formula & symmetry & theory & result \\
\hline
AgC$_{4}$Mg$_{3}$O$_{12}$ & C2, #5 & DFT (r2SCAN) & mean spins with what they induce (Ag) 1 μB \\
NiGa2VO6 & C2/c & r²SCAN+U & mean spins with what they induce (Ni) 2 μB; mean spins with what they induce (V) 1 μB \\
Cl$_{4}$F$_{2}$Rb$_{2}$Rh & C2/m, #12 & r²SCAN+rVV10 & mean spins with what they induce (Rh) 1 μB \\
CrF$_{5}$Sn & Immm, #71 & r²SCAN+U & mean spins with what they induce (Cr) 3 μB \\
Cs2CoSe2 & Ibam & DFT (r2SCAN) & mean spins with what they induce (Co) 2.81 μB \\
titanium trifluoride & C2/c, #15 & r²SCAN+U & mean spins with what they induce (Ti) 1 μB \\
Y4SnBi2 & I-42d & DFT (r2SCAN) & mean spins with what they induce (Y) 0.50 μB \\
Mn(SO4)2·2H2O & P-1 & r²SCAN+U+rVV10 & mean spins with what they induce (Mn) 3 μB \\
Cl$_{6}$CuPb$_{2}$ & P2$_{1}$/c, #14 & r²SCAN+U+rVV10 & mean spins with what they induce (Cu) 1 μB \\
AsF$_{6}$FeK & C2, #5 & r²SCAN+U & mean spins with what they induce (Fe) 4 μB \\
Cl$_{6}$KNa$_{2}$Ti & P1, #1 & r²SCAN+U+rVV10 & mean spins with what they induce (Ti) 1 μB \\
RuY$_{8}$ & P$\bar{6}$2m, #189 & DFT (r2SCAN) & mean spins with what they induce (Ru) 0.18 μB \\